At the GGA-PBEsol level, NiPd (space group P6̄m2, no. 187) shows a net magnetic moment of 1.02 μB per formula unit.
At the r2SCAN+U level, Rb2VCl6 (space group I4/mmm) (remark: the magnetic order is undecided) shows a net moment per formula unit of 1.00 μB.
At the HSE level, InFeBr₆ (space group P1̄, no. 2) shows a net moment per formula unit of 0.00 μB.
According to GGA-PBEsol, Ta2Mn3Si (space group P63/mmc) (remark: other calculations of this phase find no net moment) has a net magnetic moment per f.u. of 2.73 μ_B.
According to r²SCAN, 1T-ZrS2 (space group P-3m1) has a total spin moment per formula unit of 0.00 μB.
At the DFT-LDA level, NiO (space group R-3m) shows a net magnetic moment of 0.00 μB per formula unit.
According to r2SCAN+rVV10, (CO₂)(TeF₆)₂ (space group C2/m, no. 12) has a net moment per formula unit of 0.00 μB.
At the HSE03 level, CoPt₅ (space group Amm2, no. 38) (remark: other calculations of this phase find no net moment) shows a magnetic moment of 3.89 μB/formula unit.
At the r²SCAN level, Ta₅Mo₂Re (space group P4mm, no. 99) shows a total spin moment per formula unit of 0.00 μB.
At the r2SCAN+U level, Sr₄CoNbO₈ (space group Cmmm, no. 65) shows a total spin moment of 0.00 μB per formula unit.
At the r²SCAN level, Hf₅H₃ (space group R3̄m, no. 166) shows a net magnetic moment per f.u. of 0.00 μ_B.
According to r²SCAN, BaAg₂F₆ (space group P3̄1m, no. 162) has a total magnetic moment of 2.00 μB/formula unit.
At the r²SCAN level, Mn₃WN₄ (space group P4̄3m, no. 215) shows a magnetic moment per formula unit of 0.00 μB.
According to vdW-DF-cx, Li4Ca3 (space group P-6m2) has a magnetic moment of 0.00 μB/formula unit.
According to GGA-PBEsol, TiFe₂In (space group P4/mmm, no. 123) has a net magnetic moment of 0.75 μB/formula unit.
According to r²SCAN, Sc2SeS2 (space group Immm) has a total magnetic moment per formula unit of 0.00 μB.
According to HSE, Ru₇Co (space group P6̄m2, no. 187) (remark: other calculations of this phase find no net moment) has a total magnetic moment per formula unit of 2.59 μB.
At the r2SCAN+rVV10 level, BaBe(OH)₄ (space group P1̄, no. 2) shows a magnetic moment of 0.00 μB/formula unit.
According to r2SCAN+U, Ba₈Mn₃Os₄WO₂₄ (space group Pm3̄m, no. 221) has a net moment per formula unit of 8.99 μB.
At the r²SCAN level, CaAl2F8 (space group C2/m) shows a net magnetic moment of 0.00 μB per formula unit.
At the HSE level, K₂BaO₂ (space group P4₂/nmc, no. 137) shows a total magnetic moment per formula unit of 0.00 μB.
According to HSE, NaSb (space group P2₁/c, no. 14) has a total spin moment of 0.00 μB/formula unit.
According to GGA-PBEsol, NiMn (space group P4/mmm, no. 123) has a total spin moment per formula unit of 0.00 μB.
According to r²SCAN, MnFeCoNi (space group F4̄3m, no. 216) has a net magnetic moment per f.u. of 9.61 μ_B.
According to r²SCAN, monoclinic BaBiO₃ (space group C2/m, no. 12) has a total spin moment of 0.00 μB per formula unit.
At the HSE06+D3 level, 4H-CdI₂ (space group P6₃mc, no. 186) shows a magnetic moment per formula unit of 0.00 μB.
According to rev-vdW-DF2+SOC, H₂Mn₂O₃ (space group P3̄m1, no. 164) (remark: not the ground state) has a total magnetic moment of 9.98 μB/formula unit.
At the r²SCAN level, Mn₂Ni (space group Pnma, no. 62) shows a total magnetic moment of 0.00 μB per formula unit.
At the r²SCAN level, Rh₇Ni₂ (space group P3̄1m, no. 162) (remark: other calculations of this phase find no net moment) shows a magnetic moment per formula unit of 4.33 μB.
According to r²SCAN, Mo₃Pt (space group P2₁/m, no. 11) has a total magnetic moment of 0.00 μB/formula unit.
According to r²SCAN, LiCu (space group P-6m2) has a net magnetic moment of 0.00 μB/formula unit.
At the HSE level, rhombohedral LaFeO₃ shows a magnetic moment per formula unit of 0.00 μB.